K3OI (Pm-3m), interstitial H; DD-RSH-CAM; (+1/−1) level relative to the valence band maximum 3.83 eV; (+1/−1) level's depth below the conduction band minimum 0.41 eV